DFT results

Hf4Nb3C6 in R-3m, on the lattice of Al4Nb3C6
functional: SOGGA11
mean density of states in a window of roughly ±0.4 eV centred on E_F: 0.430 states/eV per atom

La₃Ir₂ in R3̄, rhombohedral
functional: AM05
mean density of states in a window of roughly ±0.4 eV centred on E_F: 0.793 states/eV per atom

Ru₂VO₆ in Cmmm, orthorhombic
functional: rMS-RPBEl
mean density of states in a window of roughly ±0.4 eV centred on E_F: 0.486 states/eV per atom

CaAuCuGe2 in I-4m2, neutral Au vacancy, 25-atom cell
functional: r2SCAN-L
mean density of states in a window of roughly ±0.4 eV centred on E_F: 0.380 states/eV per atom

MnRhP in P31m, trigonal, Ru replacing Rh (Ru_{Rh}), 1 in every 9 substituted
functional: r2SCAN
mean density of states in a window of roughly ±0.4 eV centred on E_F: 0.446 states/eV per atom
spin polarization near the Fermi level: -37.70 %
total spin moment per cell: 30.25 μB
maximum local spin moment: 3.724 μB

Sr₂Ir₃CuGa₄ in P4̄m2, tetragonal, neutral H interstitial (Hᵢ), calculated in a cell of 30 atoms
functional: PBEsol
mean density of states in a window of roughly ±0.4 eV centred on E_F: 0.457 states/eV per atom

MgYAu₄Zn₂ in R3̄m, rhombohedral
functional: HSE06
mean density of states in a window of roughly ±0.4 eV centred on E_F: 0.321 states/eV per atom

Ba₅Ca in P4/mmm, tetragonal
functional: r2SCAN
mean density of states in a window of roughly ±0.4 eV centred on E_F: 1.435 states/eV per atom

MgRuO₄ in Pnc2, orthorhombic, biaxially strained by -0.8% in the (001) plane
functional: r2SCAN
mean density of states in a window of roughly ±0.4 eV centred on E_F: 0.635 states/eV per atom
strain-induced change in total energy: -0.102 meV atom⁻¹
mean in-plane stress (negative in compression): -0.308 GPa

Ni7Ge in P-6m2
functional: AM05
mean density of states in a window of roughly ±0.4 eV centred on E_F: 1.408 states/eV per atom
spin polarization near the Fermi level: -36.77 %
maximum local spin moment: 0.542 μB

IrAl₂BiO₈ in Cmmm, orthorhombic
functional: TM
mean density of states in a window of roughly ±0.4 eV centred on E_F: 0.222 states/eV per atom
spin polarization near the Fermi level: 5.29 %
maximum local spin moment: 0.857 μB

Cu3Sn in P63/mmc
functional: HSE12s
mean density of states in a window of roughly ±0.4 eV centred on E_F: 0.205 states/eV per atom

Ag8In3Sn in R3m, +1% uniaxial strain along [0001]
functional: PBEsol
mean density of states in a window of roughly ±0.4 eV centred on E_F: 0.341 states/eV per atom
strain-induced change in total energy: 0.402 meV atom⁻¹
uniaxial tensile stress (negative in compression): 0.774 GPa

NbMoCuAl₃ in P6₃mc, hexagonal
functional: HSE06
mean density of states in a window of roughly ±0.4 eV centred on E_F: 0.261 states/eV per atom

MgTi₂Pd₉ in P4/mmm, tetragonal, neutral vacant Ti site (Vac_{Ti}), calculated in a cell of 48 atoms
functional: HSEsol
mean density of states in a window of roughly ±0.4 eV centred on E_F: 0.538 states/eV per atom

Hf₃N in P6₃22, hexagonal
functional: HSE12s
mean density of states in a window of roughly ±0.4 eV centred on E_F: 0.307 states/eV per atom